First-principles data

According to DFT-LDA, LiO in C2/m, monoclinic has a cell volume V of 68.84 Å³, a number of atoms in the cell of 8 and a volume per atom of 8.606 Å³.
At the r2SCAN+rVV10 level, CuCaLi3Te3 in I-4m2, tetragonal shows a cell volume V (16 atoms) of 366.2 Å³ and a volume per atom of 22.89 Å³.
According to r2SCAN+rVV10, IrMn3 in P63/mmc, hexagonal has a cell volume V of 90.43 Å³, a number of formula units Z of 2 and a volume per atom of 11.30 Å³.
According to r2SCAN+rVV10, In2NiCo in P4/mmm, tetragonal has a cell volume V (Z = 1) of 59.92 Å³.
According to r2SCAN+rVV10, Mo5P3 in Pm, monoclinic has a cell volume V of 458.6 Å³, a number of formula units Z of 4 and a volume per atom of 14.33 Å³.
According to rev-vdW-DF2, FeSi4O4 in Cmmm has a cell volume V of 211.9 Å³ and a number of atoms in the cell of 18.
At the DFT (r2SCAN) level, Rh2Mo in Cmcm, orthorhombic shows a cell volume V of 170.3 Å³ and a number of formula units Z of 4.
At the DFT (PBE) level, MnCrSe2 in Imm2, orthorhombic shows a cell volume V of 300.5 Å³, a number of formula units Z of 4 and a volume per atom of 18.78 Å³.
At the DFT (r2SCAN) level, Al in P-3m1 shows a cell volume V of 80.35 Å³, a number of atoms in the cell of 5 and a volume per atom of 16.07 Å³.
At the DFT (PBEsol) level, Pt4GeSi3 in Pm shows a cell volume V of 121.8 Å³, a number of formula units Z of 1 and a volume per atom of 15.22 Å³.
According to PET-OMat-S (machine-learned potential), MoBaAsO6 in P-31c, trigonal has a cell volume V (Z = 2) of 272.5 Å³.
According to DFT (r2SCAN), AgZnGaSe3 in C2221 has a cell volume V (24 atoms) of 578.9 Å³.
According to r2SCAN+rVV10, ThSbF in P-6m2, hexagonal has a cell volume V (3 atoms) of 68.49 Å³.
At the DFT (r2SCAN) level, InGaN2 in Pna21 shows a cell volume V of 213.3 Å³ and a number of formula units Z of 4.
At the DFT (PBEsol) level, Ge3Sn in P-4m2 shows a cell volume V (8 atoms) of 206.1 Å³.
At the DFT (r2SCAN) level, NaCs7Si8 in Pa-3, cubic shows a cell volume V of 2492 Å³, a number of formula units Z of 4 and a volume per atom of 38.94 Å³.
According to DFT (PBEsol), TaW3Si3Ge in Pmm2 has a cell volume V of 119.8 Å³, a number of formula units Z of 1 and a volume per atom of 14.98 Å³.
At the r2SCAN+rVV10 level, ZnMgTe2 in I-42d, tetragonal shows a cell volume V of 491.2 Å³ and a number of formula units Z of 4.
At the DFT (r2SCAN) level, Hg3GeSeS4 in P1, triclinic shows a cell volume V of 230.0 Å³ and a number of formula units Z of 1.
At the SCAN+rVV10 level, SbAsS2F2 in Pmn21, orthorhombic shows a cell volume V (Z = 2) of 207.9 Å³.
According to PET-OMat-S (machine-learned potential), CaRu2GeAs in I4mm has a cell volume V (10 atoms) of 184.4 Å³.
At the PBE0 level, Heusler Ru2TiSn in Fm-3m shows a cell volume V (16 atoms) of 241.0 Å³.
According to GFN1-xTB (tight binding), Mo2SSe3 in P3m1 (remark: doubtful: it relaxed to a cell whose proportions differ from the given one's by over 8%) has a cell volume V (12 atoms) of 235.2 Å³.
At the DFT (r2SCAN) level, Ni5BaGe3 in Cmcm, orthorhombic shows a cell volume V (Z = 4) of 558.7 Å³ and a volume per atom of 15.52 Å³.